{"compound": "FeNi₂Te₄", "space_group": "C2/m", "system": "at 5 GPa", "method": "DFT (r2SCAN)", "longest Te–X distance (X = first-shell neighbor) [angstrom]": 2.666, "volume change [%]": -4.989}